* TaAm2AlO6 [I4/m]: DFT-r2SCAN mean Bader charge on aluminum atoms 2.60 e, mean Bader charge on americium atoms 1.65 e, mean Bader charge on tantalum atoms 2.83 e, mean Bader charge on oxygen atoms -1.45 e
* C3H4N3ORbS3 [P-1]: r2SCAN+rVV10 mean Bader charge on rubidium atoms 0.87 e, mean Bader charge on carbon atoms 0.75 e, mean Bader charge on oxygen atoms -1.24 e, mean Bader charge on nitrogen atoms -1.31 e, mean Bader charge on hydrogen atoms 0.54 e, mean Bader charge on sulfur atoms -0.05 e
* BeCs3Br5 [I4/mcm]: r2SCAN+rVV10 mean Bader charge on cesium atoms 0.84 e, mean Bader charge on beryllium atoms 1.69 e, mean Bader charge on bromine atoms -0.84 e
* half-Heusler PtHfGe: DFT-r2SCAN mean Bader charge on hafnium atoms 1.87 e, mean Bader charge on platinum atoms -1.74 e, mean Bader charge on germanium atoms -0.13 e
* Y2Pt2Ga3 [C2/m]: DFT-r2SCAN mean Bader charge on yttrium atoms 1.70 e, mean Bader charge on platinum atoms -1.69 e, mean Bader charge on gallium atoms -0.01 e
* CoAm2S2O14Te2 [P-1]: r2SCAN+U mean Bader charge on cobalt atoms 1.45 e, mean Bader charge on americium atoms 2.25 e, mean Bader charge on tellurium atoms 2.40 e, mean Bader charge on sulfur atoms 4.08 e, mean Bader charge on oxygen atoms -1.35 e
* AlAg3Pd12 [P4/mmm]: DFT-r2SCAN mean Bader charge on palladium atoms -0.19 e, mean Bader charge on silver atoms 0.16 e, mean Bader charge on aluminum atoms 1.84 e
* Al4AuPd3Sr2 [P-4m2]: DFT-r2SCAN mean Bader charge on strontium atoms 1.40 e, mean Bader charge on palladium atoms -2.15 e, mean Bader charge on gold atoms -1.92 e, mean Bader charge on aluminum atoms 1.40 e